Computed values

Within r2SCAN + spin-orbit coupling, HgZnTe2 (I-42d) (remark: The undoped crystal's own electrons and holes change the coefficient by 10 μV/K or more up to 10¹⁸ per cm³ at 600 K and up to 10¹⁹ at 900 K, and the second set's often at heavier doping and lower temperature too. Those values, of which some even have their sign reversed, hang on the gap, and on giving electrons and holes the same relaxation time. r2SCAN usually makes a gap too narrow. HSE06 gives these bands a gap of 0.79 eV) is found to have a S_undoped(300 K) of -493 uV/K, a S_undoped(600 K) of -239 uV/K and a S_undoped(900 K) of -158 uV/K.
Within HSE06 + spin-orbit coupling, Sr₆GaN₅ (strontium gallium nitride) (P6₃/mcm) is found to have a Seebeck tensor component S_aa at 900 K without doping of -626 uV/K and an intrinsic Seebeck coefficient along the c axis at 900 K of -652 uV/K.
PtSiSb (Pbca) was studied in HSE06 + spin-orbit coupling, where its Seebeck tensor component S_aa at room temperature without doping equals 60 uV/K, its Seebeck tensor component S_aa at 600 K without doping equals 89 uV/K, its Seebeck tensor component S_aa at 900 K without doping equals 73 uV/K, its Seebeck coefficient S_b of the undoped material at room temperature equals 426 uV/K, its Seebeck coefficient S_b of the undoped material at 600 K equals 208 uV/K and its Seebeck coefficient S_b of the undoped material at 900 K equals 120 uV/K.
Ta₄Ir₅Sb₅ (tantalum iridium antimonide) (I4̄) was studied in r2SCAN + spin-orbit coupling (remark: The undoped crystal's own electrons and holes change the coefficient by 10 μV/K or more up to 10¹⁸ per cm³ at 900 K, and the second set's often at heavier doping and lower temperature too. Those values hang on the gap, and on giving electrons and holes the same relaxation time. HSE06 gives these bands a gap of 1.53 eV), where its Seebeck tensor component S_aa at 600 K without doping equals -340 uV/K, its Seebeck tensor component S_aa at 900 K without doping equals -276 uV/K, its intrinsic Seebeck coefficient along the c axis at 600 K equals -361 uV/K and its intrinsic Seebeck coefficient along the c axis at 900 K equals -272 uV/K.
Within r2SCAN + spin-orbit coupling, Cu₂InGaTe₂Se₂ (C2) (remark: The undoped crystal's own electrons and holes change the coefficient by 10 μV/K or more up to 10¹⁹ per cm³ at 600 K and up to 10¹⁹ at 900 K, and the second set's often at heavier doping and lower temperature too. Those values, of which some even have their sign reversed, hang on the gap, and on giving electrons and holes the same relaxation time. r2SCAN usually makes a gap too narrow. HSE06 gives these bands a gap of 0.84 eV) is found to have a S_undoped(300 K) of -357 uV/K, a S_undoped(600 K) of -182 uV/K and a S_undoped(900 K) of -130 uV/K.
Within r2SCAN + spin-orbit coupling, LaInSe2 (Amm2) (remark: The undoped crystal's own electrons and holes change the coefficient by 10 μV/K or more up to 10¹⁸ per cm³ at 300 K, up to 10¹⁹ at 600 K and up to 10²⁰ at 900 K, and the second set's often at heavier doping and lower temperature too. Those values hang on the gap, and on giving electrons and holes the same relaxation time. r2SCAN usually makes a gap too narrow. HSE06 gives these bands a gap of 0.32 eV) is found to have an intrinsic Seebeck coefficient along the c axis at room temperature of 241 uV/K, an intrinsic Seebeck coefficient along the c axis at 600 K of 218 uV/K and an intrinsic Seebeck coefficient along the c axis at 900 K of 203 uV/K.
Al₂SbP (I4̄2d) was studied in HSE06 + spin-orbit coupling, where its Seebeck tensor component S_aa at 900 K without doping equals -441 uV/K and its intrinsic Seebeck coefficient along the c axis at 900 K equals -86 uV/K.
Within r2SCAN + spin-orbit coupling, C₁₂H₂AgBr₂N₄ (P1̄) (remark: The undoped crystal's own electrons and holes change the coefficient by 10 μV/K or more up to 10¹⁸ per cm³ at 300 K, up to 10²⁰ at 600 K and up to 10²⁰ at 900 K, and the second set's often at heavier doping and lower temperature too. Those values hang on the gap, and on giving electrons and holes the same relaxation time. r2SCAN usually makes a gap too narrow. HSE06 gives these bands a gap of 0.55 eV) is found to have a Seebeck coefficient α (undoped, direction of maximum σ, T = 300 K) of 16 uV/K, a Seebeck coefficient α (undoped, direction of maximum σ, T = 600 K) of 77 uV/K, a Seebeck coefficient α (undoped, direction of maximum σ, T = 900 K) of 82 uV/K, a Seebeck coeff. (intrinsic, 2nd most conductive direction, 300 K) of 133 uV/K, a Seebeck coeff. (intrinsic, 2nd most conductive direction, 600 K) of 89 uV/K and a Seebeck coeff. (intrinsic, 2nd most conductive direction, 900 K) of 72 uV/K.
Within r2SCAN + spin-orbit coupling, CaCu2P2 (I4/mmm) (remark: The undoped crystal's own electrons and holes change the coefficient by 10 μV/K or more up to 10²¹ per cm³ at 300 K, up to 10²¹ at 600 K and up to 10²¹ at 900 K, and the second set's often at heavier doping and lower temperature too. Those values, of which some even have their sign reversed, hang on the overlap, and on giving electrons and holes the same relaxation time. r2SCAN can close a real gap) is found to have a S_undoped(300 K) of -10 uV/K, a S_undoped(600 K) of -19 uV/K and a S_undoped(900 K) of -25 uV/K.
HgCd₂Te₃ (mercury cadmium telluride) (Cmc2₁) was studied in HSE06 + spin-orbit coupling, where its S_undoped(600 K) equals -504 uV/K and its S_undoped(900 K) equals -332 uV/K.
BaHfOS2 (P4/mmm) was studied in r2SCAN + spin-orbit coupling, where its S_undoped(900 K) equals -506 uV/K.
Within r2SCAN + spin-orbit coupling, Hg2Cd2ZnSe5 (I-4m2) (remark: The undoped crystal's own electrons and holes change the coefficient by 10 μV/K or more up to 10¹⁹ per cm³ at 600 K and up to 10²⁰ at 900 K, and the second set's often at heavier doping and lower temperature too. Those values, of which some even have their sign reversed, hang on the gap, and on giving electrons and holes the same relaxation time. r2SCAN usually makes a gap too narrow. HSE06 gives these bands a gap of 0.68 eV) is found to have a S_undoped(300 K) of -350 uV/K, a S_undoped(600 K) of -186 uV/K and a S_undoped(900 K) of -138 uV/K.
InS (indium sulfide) (I4/mmm) was studied in r2SCAN + spin-orbit coupling (remark: The undoped crystal's own electrons and holes change the coefficient by 10 μV/K or more up to 10¹⁹ per cm³ at 600 K and up to 10²⁰ at 900 K, and the second set's often at heavier doping and lower temperature too. Those values, of which some even have their sign reversed, hang on the gap, and on giving electrons and holes the same relaxation time. r2SCAN usually makes a gap too narrow. HSE06 gives these bands a gap of 0.63 eV), where its Seebeck tensor component S_aa at room temperature without doping equals 432 uV/K, its Seebeck tensor component S_aa at 600 K without doping equals 242 uV/K, its Seebeck tensor component S_aa at 900 K without doping equals 164 uV/K, its intrinsic Seebeck coefficient along the c axis at room temperature equals -435 uV/K, its intrinsic Seebeck coefficient along the c axis at 600 K equals -286 uV/K and its intrinsic Seebeck coefficient along the c axis at 900 K equals -235 uV/K.
Within r2SCAN + spin-orbit coupling, CuTaO₃ (copper tantalum oxide) (C2/m) (remark: The undoped crystal's own electrons and holes change the coefficient by 10 μV/K or more up to 10¹⁸ per cm³ at 900 K, and the second set's often at heavier doping and lower temperature too. Those values hang on the gap, and on giving electrons and holes the same relaxation time. r2SCAN usually makes a gap too narrow. HSE06 gives these bands a gap of 2.84 eV; The holes are so heavy that they may hop rather than move in bands, which the calculation assumes) is found to have a S_undoped(900 K) of -634 uV/K.
CaPtGe₂ (calcium platinum germanide) (Immm) was studied in HSE06 + spin-orbit coupling, where its intrinsic Seebeck coefficient along the c axis at room temperature equals -8 uV/K, its intrinsic Seebeck coefficient along the c axis at 600 K equals -17 uV/K and its intrinsic Seebeck coefficient along the c axis at 900 K equals -25 uV/K.
Within r2SCAN + spin-orbit coupling, BaPd(SO₄)₂ (C2/m) (remark: The undoped crystal's own electrons and holes change the coefficient by 10 μV/K or more up to 10¹⁸ per cm³ at 900 K, and the second set's often at heavier doping and lower temperature too. Those values hang on the gap, and on giving electrons and holes the same relaxation time. r2SCAN usually makes a gap too narrow. HSE06 gives these bands a gap of 3.32 eV; The holes are so heavy that they may hop rather than move in bands, which the calculation assumes) is found to have a Seebeck coefficient α (undoped, direction of maximum σ, T = 900 K) of -502 uV/K, a Seebeck coeff. (intrinsic, 2nd most conductive direction, 900 K) of 210 uV/K and a thermopower S at 900 K (undoped, direction of third-highest electrical conductivity) of 508 uV/K.